At the r2SCAN meta-GGA level, Ba3Al2N4 (Pnma, no. 62) shows a volume of the unit cell of 636.5 Å³ and a number of atoms in the cell of 36.
At the r2SCAN meta-GGA level, ZrCu6Ga6 (Immm, no. 71) shows a volume of the unit cell of 361.4 Å³ and a number of formula units Z of 2.
According to r2SCAN+rVV10, ZrHf3O8 (Cmmm, no. 65) has a volume of the unit cell of 301.4 Å³ and a number of formula units Z of 2.
At the r2SCAN+rVV10 level, SiS4 (I4_1/amd, no. 141) shows a volume of the unit cell (20 atoms) of 510.8 Å³.
At the r2SCAN meta-GGA level, Li2Ni3As (R-3m, no. 166) shows a volume of the unit cell (hexagonal axes, Z = 3) of 226.2 Å³.
According to r2SCAN+rVV10, RbNaO (P4/nmm) has a volume of the unit cell (6 atoms) of 104.5 Å³.
At the DFT (PBEsol) level, Ni2AgCu2Al5 (C2/m) shows a volume of the unit cell (20 atoms) of 277.3 Å³.
According to HSE06+D3, Cs4MgGa2As4 (I222, no. 23) has a volume of the unit cell of 655.8 Å³ and a number of formula units Z of 2.
According to HSE06 hybrid DFT, TiRu2CN2 (Cm, no. 8) (remark: doubtful: it relaxed to a cell whose proportions differ from the given one's by over 8%) has a volume of the unit cell of 121.7 Å³ and a number of atoms in the cell of 12.
According to r2SCAN+rVV10, potassium hexafluoroplumbate (P2_1/c, no. 14) has a volume of the unit cell (Z = 2) of 306.0 Å³ and a volume per atom of 17.00 Å³.
According to r2SCAN meta-GGA, La4Ru15SbAs45Te3 (R3) has a volume of the unit cell (hexagonal axes) of 3890 Å³, a number of formula units Z of 3 and a volume per atom of 19.07 Å³.
At the r2SCAN meta-GGA level, Co4Ga2O9 (P-3c1, no. 165) shows a volume of the unit cell (30 atoms) of 265.8 Å³ and a volume per atom of 8.860 Å³.
According to HSE06 hybrid DFT, NaHfBO4 (Pnma, no. 62) has a volume of the unit cell of 295.7 Å³, a number of formula units Z of 4 and a volume per atom of 10.56 Å³.
According to HSE06 hybrid DFT, HfAl2F8 (C2/m) has a volume of the unit cell (Z = 2) of 297.8 Å³ and a volume per atom of 13.53 Å³.
According to r2SCAN meta-GGA, Zr2Nb2Ru (I4/mmm, no. 139) has a volume of the unit cell of 186.1 Å³ and a number of formula units Z of 2.
At the r2SCAN+U level, GeWO4 (C2/m) shows a volume of the unit cell (Z = 4) of 247.7 Å³.
According to revTPSS, Sc7Pd2Te2 (Imm2, no. 44) has a volume of the unit cell of 486.6 Å³, a number of atoms in the cell of 22 and a volume per atom of 22.12 Å³.
At the N12 level, CaScGa (P6_3/mmc, no. 194) shows a volume of the unit cell of 135.9 Å³ and a number of atoms in the cell of 6.
According to r2SCAN+D4, ZnMg3S3Se (R3m, no. 160) has a volume of the unit cell (hexagonal axes) of 539.6 Å³ and a number of formula units Z of 3.
According to r2SCAN meta-GGA, AlSbO4 (P-421m) has a volume of the unit cell of 122.9 Å³, a number of formula units Z of 2 and a volume per atom of 10.24 Å³.
At the r2SCAN meta-GGA level, La3Ti4O12 (R32, no. 155) shows a volume of the unit cell (hexagonal axes) of 708.5 Å³ and a number of formula units Z of 3.
According to DFT (PBEsol), TaNb2W2Mo (Cmmm, no. 65) has a volume of the unit cell (12 atoms) of 196.7 Å³.
According to PET-OMat-S (machine-learned potential), Ni4GaAs3 (P-6m2) has a volume of the unit cell (Z = 1) of 114.3 Å³.
At the r2SCAN meta-GGA level, Mg2Zn3Se5 (R3m, no. 160) shows a volume of the unit cell (hexagonal axes, 30 atoms) of 723.0 Å³.
At the DFT (PBEsol) level, AgCd2TlS4 (I-42m, no. 121) shows a volume of the unit cell of 397.5 Å³ and a number of atoms in the cell of 16.
According to DFT (PBE), Na3VSb2Cl2 (Fmm2, no. 42) has a volume of the unit cell of 867.7 Å³, a number of atoms in the cell of 32 and a volume per atom of 27.11 Å³.
At the DFT (PBEsol) level, Au3C (R-3m, no. 166) shows a volume of the unit cell (hexagonal axes) of 225.4 Å³ and a number of formula units Z of 3.
According to r2SCAN meta-GGA, MgPd14In (P4/mmm, no. 123) has a volume of the unit cell of 243.7 Å³, a number of formula units Z of 1 and a volume per atom of 15.23 Å³.
According to LAK, alpha-copper(I) thiocyanate has a volume of the unit cell of 539.5 Å³ and a number of formula units Z of 8.
According to r2SCAN meta-GGA, Co4Al4SiGe3 (I4mm, no. 107) has a volume of the unit cell of 332.4 Å³ and a number of formula units Z of 2.
According to r2SCAN meta-GGA, Hf2TeSe (P-6m2, no. 187) has a volume of the unit cell (4 atoms) of 85.28 Å³ and a volume per atom of 21.32 Å³.
At the HSE12s level, HfTi3Cr2Ir2 (I4mm, no. 107) shows a volume of the unit cell of 235.7 Å³ and a number of formula units Z of 2.